{"formula": "AuIn", "sg": "Pnma", "xc": "r2SCAN", "cell volume V (8 atoms) [Å³]": 170.1, "volume per atom [Å³]": 21.26}
{"formula": "PdPt3Te4", "sg": "C2/m", "xc": "r2SCAN", "cell volume V [Å³]": 349.7, "number of formula units Z": 2}